Calculated properties

PET-OMAD-S+D3(BJ) (machine-learned potential) run on InP finished: unit cell volume = 197.5 Å³, number of formula units Z = 4, volume per atom = 24.69 Å³